{"formula": "O4ReTi", "sg": "I4_1md", "xc": "r2SCAN+U", "maximal altermagnetic spin-splitting energy [eV]": 0.57, "average AM spin splitting [eV]": 0.124, "E(lowest non-altermagnetic order) − E(lowest altermagnetic order) [meV per magnetic atom]": 3.9}
{"formula": "Fe2TiO5", "sg": "Cc", "xc": "r2SCAN+U", "maximal altermagnetic spin-splitting energy [eV]": 0.20, "average AM spin splitting [eV]": 0.053, "E(lowest non-altermagnetic order) − E(lowest altermagnetic order) [meV per magnetic atom]": 32.0}